Computed values

r²SCAN predicts that HfTi3Mn8 intermetallic (P3m1) has a mean Bader atomic volume of hafnium of 15.3 Å3, a mean Bader atomic volume of titanium of 11.7 Å3 and a mean Bader atomic volume of manganese of 15.6 Å3.
r²SCAN+rVV10 gives rubidium lanthanum titanium sulfide (RbLaTiS4) (P21/m) a mean Bader atomic volume of rubidium of 28.6 Å3, a mean Bader atomic volume of lanthanum of 21.4 Å3, a mean Bader atomic volume of titanium of 9.8 Å3 and a mean Bader atomic volume of sulfur of 33.7 Å3.
r²SCAN predicts that Nb4VNi4P4 (I4/m) has a mean Bader atomic volume of niobium of 13.4 Å3, a mean Bader atomic volume of vanadium of 11.2 Å3, a mean Bader atomic volume of nickel of 10.7 Å3 and a mean Bader atomic volume of phosphorus of 15.2 Å3.
r²SCAN gives Zr2Se2S (C2/m) a mean Bader atomic volume of zirconium of 13.9 Å3, a mean Bader atomic volume of selenium of 28.8 Å3 and a mean Bader atomic volume of sulfur of 26.0 Å3.
r²SCAN gives MnAu6Zn8 (R-3) a mean Bader atomic volume of manganese of 12.5 Å3, a mean Bader atomic volume of gold of 22.6 Å3 and a mean Bader atomic volume of zinc of 14.0 Å3.
r²SCAN gives Sr4Au3In intermetallic (Pmm2) a mean Bader atomic volume of strontium of 21.9 Å3, a mean Bader atomic volume of gold of 39.5 Å3 and a mean Bader atomic volume of indium of 41.2 Å3.
r²SCAN predicts that La3Co2In3 intermetallic (C2/m) has a mean Bader atomic volume of lanthanum of 24.3 Å3, a mean Bader atomic volume of cobalt of 17.7 Å3 and a mean Bader atomic volume of indium of 28.9 Å3.
r²SCAN gives cesium sodium iridium fluoride (Cs2NaIrF6) (Fm-3m) a mean Bader atomic volume of cesium of 30.5 Å3, a mean Bader atomic volume of sodium of 8.4 Å3, a mean Bader atomic volume of iridium of 13.5 Å3 and a mean Bader atomic volume of fluorine of 14.1 Å3.
r²SCAN+rVV10 predicts that thallium yttrium plutonium telluride (Tl3Y2PuTe6) (C2/m) has a mean Bader atomic volume of thallium of 32.1 Å3, a mean Bader atomic volume of yttrium of 16.7 Å3, a mean Bader atomic volume of plutonium of 23.4 Å3 and a mean Bader atomic volume of tellurium of 43.7 Å3.
r²SCAN+U predicts that BaLaFeO4 (Pnma) has a mean Bader atomic volume of barium of 23.1 Å3, a mean Bader atomic volume of lanthanum of 17.4 Å3, a mean Bader atomic volume of iron of 9.0 Å3 and a mean Bader atomic volume of oxygen of 13.9 Å3.
r²SCAN+rVV10 predicts that rubidium lead copper sulfide (RbPbCuS2) (P2/c) has a mean Bader atomic volume of rubidium of 29.0 Å3, a mean Bader atomic volume of lead of 27.1 Å3, a mean Bader atomic volume of copper of 17.1 Å3 and a mean Bader atomic volume of sulfur of 34.6 Å3.
r²SCAN predicts that La2NiPt3Zn4 intermetallic (P-4m2) has a mean Bader atomic volume of lanthanum of 21.1 Å3, a mean Bader atomic volume of nickel of 15.4 Å3, a mean Bader atomic volume of platinum of 24.7 Å3 and a mean Bader atomic volume of zinc of 13.9 Å3.
r²SCAN+rVV10 gives sodium lithium protactinium chloride (NaLiPaCl6) (P-31c) a mean Bader atomic volume of sodium of 9.4 Å3, a mean Bader atomic volume of lithium of 3.7 Å3, a mean Bader atomic volume of protactinium of 19.5 Å3 and a mean Bader atomic volume of chlorine of 32.9 Å3.
r²SCAN+rVV10 gives RbGeTaSe5 (P-1) a mean Bader atomic volume of rubidium of 29.2 Å3, a mean Bader atomic volume of germanium of 15.1 Å3, a mean Bader atomic volume of tantalum of 13.5 Å3 and a mean Bader atomic volume of selenium of 33.1 Å3.
r²SCAN predicts that SrIr4In8 intermetallic (I4/mmm) has a mean Bader atomic volume of strontium of 18.2 Å3, a mean Bader atomic volume of iridium of 22.6 Å3 and a mean Bader atomic volume of indium of 19.1 Å3.
r²SCAN predicts that radium actinium tantalum oxide (Ra2AcTaO6) (C2/m) has a mean Bader atomic volume of radium of 27.2 Å3, a mean Bader atomic volume of actinium of 20.6 Å3, a mean Bader atomic volume of tantalum of 9.0 Å3 and a mean Bader atomic volume of oxygen of 14.9 Å3.
r²SCAN gives sodium yttrium nickel hydride (NaYNiH6) (F-43m) a mean Bader atomic volume of sodium of 7.8 Å3, a mean Bader atomic volume of yttrium of 14.6 Å3, a mean Bader atomic volume of nickel of 11.0 Å3 and a mean Bader atomic volume of hydrogen of 7.6 Å3.
r²SCAN gives Y3RhPt2Ga2Sn (Amm2) a mean Bader atomic volume of yttrium of 14.7 Å3, a mean Bader atomic volume of rhodium of 21.8 Å3, a mean Bader atomic volume of platinum of 27.6 Å3, a mean Bader atomic volume of gallium of 18.1 Å3 and a mean Bader atomic volume of tin of 23.1 Å3.
r²SCAN predicts that yttrium copper silicide (YCuSi2) (P21/m) has a mean Bader atomic volume of yttrium of 15.2 Å3, a mean Bader atomic volume of copper of 14.7 Å3 and a mean Bader atomic volume of silicon of 18.7 Å3.
r²SCAN predicts that Y2ScRhAl3Si2 (Amm2) has a mean Bader atomic volume of yttrium of 15.2 Å3, a mean Bader atomic volume of scandium of 11.7 Å3, a mean Bader atomic volume of rhodium of 32.6 Å3, a mean Bader atomic volume of aluminum of 10.8 Å3 and a mean Bader atomic volume of silicon of 29.7 Å3.
r²SCAN predicts that AgCu3Cr8Se16 (R3m) has a mean Bader atomic volume of silver of 21.4 Å3, a mean Bader atomic volume of copper of 15.0 Å3, a mean Bader atomic volume of chromium of 10.6 Å3 and a mean Bader atomic volume of selenium of 26.2 Å3.
r²SCAN gives Ni6Ge2Si (P-62m) a mean Bader atomic volume of nickel of 11.3 Å3, a mean Bader atomic volume of germanium of 13.3 Å3 and a mean Bader atomic volume of silicon of 9.7 Å3.
r²SCAN gives Ti6AuBi intermetallic (Pm-3) a mean Bader atomic volume of titanium of 13.8 Å3, a mean Bader atomic volume of gold of 28.6 Å3 and a mean Bader atomic volume of bismuth of 28.9 Å3.
r²SCAN predicts that Hf4Co3Ru (I4/mmm) has a mean Bader atomic volume of hafnium of 13.8 Å3, a mean Bader atomic volume of cobalt of 17.4 Å3 and a mean Bader atomic volume of ruthenium of 22.3 Å3.
r²SCAN+rVV10 gives Ba2Pd4PtBi3 intermetallic (P-4m2) a mean Bader atomic volume of barium of 26.1 Å3, a mean Bader atomic volume of palladium of 22.1 Å3, a mean Bader atomic volume of platinum of 25.0 Å3 and a mean Bader atomic volume of bismuth of 26.7 Å3.
r²SCAN+rVV10 gives La6As2PTe3 (C2/m) a mean Bader atomic volume of lanthanum of 23.7 Å3, a mean Bader atomic volume of arsenic of 35.6 Å3, a mean Bader atomic volume of phosphorus of 33.5 Å3 and a mean Bader atomic volume of tellurium of 42.4 Å3.
r²SCAN+rVV10 gives BaPd2Sb2 (P21/m) a mean Bader atomic volume of barium of 25.6 Å3, a mean Bader atomic volume of palladium of 21.9 Å3 and a mean Bader atomic volume of antimony of 25.7 Å3.
r²SCAN gives Rh2TaIn intermetallic (P4/mmm) a mean Bader atomic volume of rhodium of 17.8 Å3, a mean Bader atomic volume of tantalum of 13.4 Å3 and a mean Bader atomic volume of indium of 15.4 Å3.
r²SCAN predicts that V4W3Ru2 intermetallic (P-3m1) has a mean Bader atomic volume of vanadium of 9.7 Å3, a mean Bader atomic volume of tungsten of 17.4 Å3 and a mean Bader atomic volume of ruthenium of 17.9 Å3.
r²SCAN+rVV10 predicts that RbBiSeS (R3m) has a mean Bader atomic volume of rubidium of 28.0 Å3, a mean Bader atomic volume of bismuth of 23.2 Å3, a mean Bader atomic volume of selenium of 36.2 Å3 and a mean Bader atomic volume of sulfur of 32.4 Å3.
r²SCAN gives iron zirconium germanide (Fe2ZrGe) (Fm-3m) a mean Bader atomic volume of iron of 13.3 Å3, a mean Bader atomic volume of zirconium of 13.1 Å3 and a mean Bader atomic volume of germanium of 16.9 Å3.
r²SCAN+rVV10 gives Pa2OBr8 (Immm) a mean Bader atomic volume of protactinium of 18.7 Å3, a mean Bader atomic volume of oxygen of 15.8 Å3 and a mean Bader atomic volume of bromine of 39.4 Å3.